| Crystal | Symmetry | Method | Remark | Result |
|---|---|---|---|---|
| URuGa5 | P4/mmm, no. 123 | PBEsol | not the ground state | unit cell volume 122.4 Å³; number of atoms in the cell 7; volume per atom 17.49 Å³ |
| Cd14SnSe16 | Cm | r²SCAN+rVV10 | - | cell volume V (Z = 2) 1763 Å³ |
| Mg2Fe2Se5 | Pbcm | r²SCAN+rVV10 | - | cell volume V 1603 Å³; number of formula units Z 8 |
| BaSrHfSnO6 | P4/n, no. 85 | SevenNet-l3i5 (machine-learned potential) | - | volume of the conventional unit cell 286.5 Å³; number of formula units Z 2 |
| Ag2BiO4 | P2/m, no. 10 | r2SCAN | - | conventional cell volume (7 atoms) 116.5 Å³; volume per atom 16.64 Å³ |
| Sr2Ga3Al | P-6m2, no. 187 | PBEsol | - | conventional cell volume 153.0 Å³; number of formula units Z 1 |
| Ru3NiGe6 | P-4c2, no. 116 | PBE | - | volume of the unit cell (20 atoms) 307.6 Å³ |
| BaBi2 | Cmcm, no. 63 | PET-OMat-S (machine-learned potential) | - | cell volume V 461.9 Å³; number of formula units Z 4 |
| Sb3P | P-1, no. 2 | rVV10 | - | volume of the unit cell 242.3 Å³; number of atoms in the cell 8 |
| SnGe4Si | P3m1, no. 156 | PET-OMAD-S (machine-learned potential) | - | cell volume (Z = 1) 144.5 Å³; volume per atom 24.09 Å³ |
| Bi2Ir2Te3 | R-3m, no. 166 | r²SCAN+D4 | - | cell volume V (hexagonal axes) 554.0 Å³; number of formula units Z 3 |
| RuB | I41md | r2SCAN | - | conventional cell volume (8 atoms) 80.96 Å³ |